Computed values

Sc3Co2Cu in P4/mmm; r2SCAN; free-carrier plasma energy without interband screening: 4.72 eV; smallest eigenvalue of the unscreened plasma frequency tensor: 4.42 eV; first (lowest) plasmon energy: 13.56 eV; percentage of solar radiation absorbed by an opaque slab: 48 %; VLT (10 nm film): 32 %; spectral extent of optical hyperbolicity: 0.00 eV
filled skutterudite PrFe4As12; r2SCAN; max. NQR freq. (As): 58.4 MHz
NbRu2NiAl2 in Amm2; r2SCAN; formation energy from the elements: -0.60 eV atom⁻¹
Zr27O49 in P3m1, -0.8% biaxial strain in the (11-20) plane; r2SCAN; a: 3.564 Å; cell parameter along the c axis: 78.95 Å; density: 6.158 g/cm³; mean nearest-neighbour distance: 2.164 Å; minimum first-shell coordination distance d_min of O: 2.074 Å; first-shell O bond distance (max.): 2.593 Å